{"compound": "TaNb3Mo", "space_group": "P-1", "method": "r2SCAN meta-GGA", "volume of the conventional unit cell [Å³]": 175.1, "number of formula units Z": 2}